DFT results

When Al2CrO5 (Cmcm) is calculated with r2SCAN+U, the distance to the next valence band of its spin is 0.17 eV.
We ran DFT-r2SCAN on Mn$_3$B (Cmcm) and found that its electrons per atom (filled shells, Mn 3d) is 5.7, its band centre from the Fermi level (filled shells, Mn 3d) is -2.75 eV, its electrons per atom (filled shells, B 2p) is 2.9 and its band centre from the Fermi level (filled shells, B 2p) is -3.95 eV.
We ran DFT-HSE06 on Pt(311)/GaN(10-10) interface with Mg on the Ga site (2.02·10¹⁴ at./cm²) (remark: an idealized interface; the same calculation in r2SCAN failed its lab check on Si and Ge) and found that its electron barrier is 2.33 eV and its hole barrier is 0.86 eV.
When K$_5$NaO$_2$Se (P4/mmm) is calculated with r2SCAN+rVV10, the mean electron effective mass is 0.54 electron masses.